Calculated properties

TiV$_{2}$B$_{6}$ (P6/mmm)
functional: r2SCAN meta-GGA
ρλ product along the least favorable axis: 10.0 ×10⁻¹⁶ Ω m²

Ti$_{2}$Pt$_{8}$Si (Immm)
functional: r2SCAN meta-GGA
V$_{zz}$(Ti): -1.93 ×10²¹ V/m²
asymmetry parameter η of the Ti EFG tensor: 0.60
size of the Ti NMR quadrupolar coupling C$_{Q}$: 11.5 MHz
highest Ti NQR frequency: 2.38 MHz
V$_{zz}$(Si): 4.82 ×10²¹ V/m²
asymmetry parameter η of the Si EFG tensor: 0.47

MgZnO$_{2}$ (Pmc2$_{1}$), O(1s) photoemission peak, reference: IrO2, in space group 136
functional: r2SCAN meta-GGA
E$_{B}$ referred to the valence-band maximum (VBM): 528.41 eV
chemical shift of the core level: -1.59 eV
core-level shift excluding final-state screening: -3.56 eV
core-level shift due to final-state effects: 1.96 eV

Al$_{2}$SnSe$_{4}$ (Cccm)
functional: r2SCAN+rVV10
formation energy per atom: -0.8 eV/atom

MgZn$_{2}$Al$_{3}$Sb$_{3}$Te$_{3}$ (Pmn2$_{1}$)
functional: r2SCAN meta-GGA
calculated band gap E$_{g}$: 1.9 eV

K$_{2}$Ge(IO$_{3}$)$_{6}$ (R$\bar{3}$), oxygen interstitial
functional: HSE06 hybrid DFT
transition level (0/2-) above E$_{v}$: 2.32 eV
transition level (0/2-) below E$_{c}$: 2.20 eV

F$\bar{4}$3m CdS(110) on a Fm$\bar{3}$m PbS(100) substrate, fit 3
functional: r2SCAN+rVV10
separation work: 0.393 J m⁻²
shortest interfacial contact distance: 2.73 Å
potential step due to the interface dipole: 1.24 eV

magnesium titanate (Pnma), same cell size and shape as MgSiO$_{3}$
functional: SOGGA
direction-averaged optical dielectric constant: 6.071
zero-frequency electronic refractive index (directional average): 2.464
experiment: unstrained MgTiO3 (geikielite (hexagonal), R-3): refractive index = 2.19 (mean index)

La$_{2}$Ni$_{4}$GaAs$_{3}$ (P$\bar{4}$m2)
functional: r2SCAN meta-GGA
wavelength at the reflectance minimum: 670 nm
reflectance at the dip: 39 %

Mo$_{3}$N$_{2}$ (R$\bar{3}$m)
functional: r2SCAN meta-GGA
K$_{0}$: 340 GPa

CsHg$_{2}$GaSe$_{4}$ (I222)
functional: GGA-PBEsol
lowest zone-center optical phonon frequency (negative if imaginary): 19.17 cm^-1

Ag$_{2}$Sn$_{2}$Bi (P4/mbm)
functional: r2SCAN meta-GGA
remark: metallic, and in good metals electrons carry most of the heat
B/G ratio: 12.2
P-wave velocity V$_{P}$: 2.76 km s⁻¹
v$_{t}$: 0.75 km s⁻¹
average sound velocity: 0.86 km s⁻¹
θ$_{Debye}$: 88 K
lower limit of lattice thermal conductivity: 0.28 W m⁻¹ K⁻¹

Cs2BiCu3F12 (R-3m)
functional: HSE06 hybrid DFT
calculated band gap in one spin channel: 5.29 eV

Ba$_{3}$Nb$_{2}$O$_{2}$(PO$_{4}$)$_{4}$ (P$\bar{1}$), mobile holes (h⁺)
functional: r2SCAN+SOC
thermoelectric power at room temperature and a carrier density of 1e+18 cm⁻³: 644 uV/K
thermoelectric power at room temperature and a carrier density of 1e+19 cm⁻³: 446 uV/K
thermoelectric power at room temperature and a carrier density of 1e+20 cm⁻³: 251 uV/K
thermoelectric power at room temperature and a carrier density of 1e+21 cm⁻³: 76 uV/K

ScSeS (C2/m), (001) surface, 15.1 Å film
functional: HSEsol
valence band maximum below the vacuum level: 5.6 eV

Y$_{2}$ScCu$_{2}$ (P4/mbm)
functional: r2SCAN meta-GGA
daylight transmittance of a 10 nm film: 47 %
hyperbolic window width: 0.00 eV
average interband dielectric loss factor ε″ over the 800–2500 nm band: 45